## cesium iodide [R$\bar{3}$, rhombohedral]
DFT-PBE results
volume of the conventional unit cell (hexagonal axes): 4335 Å³
number of atoms in the cell: 36
volume per atom: 120.4 Å³